crystal  space group  functional  result
Ti3Zr3Ge2Si  P-62m  PET-OMat-S (machine-learned potential)  volume of the unit cell (Z = 1) 162.5 Å³
orthorhombic yttrium orthoaluminate  -  PET-OMat-S (machine-learned potential)  volume of the conventional unit cell (20 atoms) 208.6 Å³
Pt6Sc2B  Fm-3m  r2SCAN meta-GGA  unit cell volume (36 atoms) 547.6 Å³
Al4Cu4WCr3  I4mm  MACE-MPA-0 (machine-learned potential)  cell volume (24 atoms) 313.8 Å³
MgBaAsBr  P4/nmm  r2SCAN meta-GGA  unit-cell volume 236.1 Å³; number of atoms in the cell 8; volume per atom 29.51 Å³
PtAg3  Pm-3m  DFT (PBEsol)  conventional cell volume (Z = 1) 64.35 Å³; volume per atom 16.09 Å³
Sn3Zn3Se5Te  P3m1  SCAN  volume of the conventional unit cell (Z = 1) 358.7 Å³
Pd5NiCo6Fe4  P-1  EAM (force field)  cell volume (Z = 1) 200.0 Å³; volume per atom 12.50 Å³
BaHBrCl  Pm  optPBE-vdW  cell volume (Z = 2) 220.3 Å³; volume per atom 27.54 Å³
YBaSiH  P-6m2  DFT (PBEsol)  unit cell volume (4 atoms) 96.88 Å³; volume per atom 24.22 Å³
ordered ZnS0.5Se0.5  P6_3mc  SevenNet-0 (machine-learned potential)  unit cell volume (8 atoms) 175.3 Å³; volume per atom 21.91 Å³
SnZn2AuCa  Fmm2  HSE06 hybrid DFT  conventional cell volume (Z = 4) 435.5 Å³; volume per atom 21.77 Å³
SnGePb6  Pmm2  r2SCAN meta-GGA  volume of the unit cell 308.3 Å³; number of formula units Z 1; volume per atom 38.54 Å³
Al5NAs4  Imm2  DFT (PBEsol)  conventional cell volume 393.4 Å³; number of atoms in the cell 20; volume per atom 19.67 Å³
GeTa4C4Sn  I-4  r2SCAN meta-GGA  conventional cell volume 322.4 Å³; number of formula units Z 2; volume per atom 16.12 Å³
CdAlMo8Ge2C4  Imm2  PET-MAD-S 1.6 (machine-learned potential)  conventional cell volume (Z = 2) 437.3 Å³; volume per atom 13.66 Å³